Calculated properties

According to RPA@r2SCAN, V2CGe (P63/mmc) has a formation energy of -0.52 eV per atom.
At the r2SCAN+rVV10 level, SrCeAgSe2S (Cmcm, No. 63) shows a formation energy of -1.80 eV per atom.
At the r2SCAN level, CaAg2GaGe (I4mm, No. 107) shows a formation energy of -0.32 eV per atom.
At the BLYP+D3(BJ) level, KNaLiLaI6 (R3, No. 146) shows a formation energy of -1.96 eV per atom.
According to r2SCAN, K3Ca2Ni4Fe2O16 (P-3m1, No. 164) has a formation energy of -1.57 eV per atom.
According to r2SCAN+U, Na2CaPuF8 (I-4m2, No. 119) has a formation energy of -3.74 eV per atom.
At the rev-vdW-DF2 level, Mo2Ni3Pt3 (R-3m, No. 166) (2 + 2 superlattice) (remark: doubtful: it includes the strain energy of another functional's geometry) shows a formation energy of -0.01 eV per atom.
At the r2SCAN level, Hf3NbN4 (I4/mmm, No. 139) shows a formation energy of -1.70 eV per atom.
At the r2SCAN+U level, schneiderhöhnite (Fe4As5O13) shows a formation energy of -1.50 eV per atom.
According to r2SCAN+rVV10, Rb2NaYbBr6 (Fm-3m, No. 225) has a formation energy of -1.93 eV per atom.
At the r2SCAN level, Y4NiGe8 (Pmm2, No. 25) shows a formation energy of -0.69 eV per atom.
At the r2SCAN level, Rh2Cu3Al3 (P-62m, No. 189) shows a formation energy of -0.50 eV per atom.
According to r2SCAN, Pd6Cu5Ga (Cmmm) has a formation energy of -0.29 eV per atom.
According to PBEsol, Rb3RhCl6 (P-3m1) has a formation energy of -1.52 eV per atom.
According to r2SCAN, NaYCd2S4 (P-3m1, No. 164) has a formation energy of -1.44 eV per atom.
At the r2SCAN level, Mg2BeSiBPN6 (P1) shows a formation energy of -1.17 eV per atom.
At the rev-vdW-DF2 level, SnTeSe4 (C2/m, No. 12) shows a formation energy of -0.17 eV per atom.
According to r2SCAN, Y2Be2GeO7 (P-421m) has a formation energy of -3.13 eV per atom.
At the PBEsol+D3(BJ) level, In3Ba2SrAsSb2 (Amm2, No. 38) (remark: doubtful: it includes the strain energy of another functional's geometry) shows a formation energy of -0.62 eV per atom.
At the HSE06 level, Ba3PbSbSe2Br (Immm, No. 71) shows a formation energy of -1.60 eV per atom.
At the r2SCAN level, Mg2ZnO3 (C2/m, No. 12) shows a formation energy of -2.50 eV per atom.
According to r2SCAN, SrLa3Pd8 (P3m1) has a formation energy of -0.74 eV per atom.
At the BLYP level, wurtzite-derived Mg2SbN3 (remark: doubtful: it includes the strain energy of another functional's geometry) shows a formation energy of -0.48 eV per atom.
At the r2SCAN+SOC level, Nb6Al2InC3 (Cm) (remark: doubtful: it includes the strain energy of another functional's geometry) shows a formation energy of -0.59 eV per atom.
At the rMS-RPBEl level, Cr6AgSe8 (R-3, No. 148) shows a formation energy of -0.24 eV per atom.
According to r2SCAN, SnCd6S3Se4 (R3m) has a formation energy of -0.63 eV per atom.
According to SCAN, Nb5Ge3 (I4/mcm) has a formation energy of -0.59 eV per atom.
According to PBEsol, SrAgSn (P-62m, No. 189) has a formation energy of -0.48 eV per atom.
According to LDA, Ta2Mo3 (I4/mmm, No. 139) has a formation energy of -0.19 eV per atom.
According to r2SCAN, Li2Ir2B (P4/mbm, No. 127) has a formation energy of -0.36 eV per atom.
According to LDA, SrRuCuZn (R3m) (remark: doubtful: it includes the strain energy of another functional's geometry) has a formation energy of 0.12 eV per atom.
According to r2SCAN, Sc5S2 (C2/c, No. 15) has a formation energy of -1.12 eV per atom.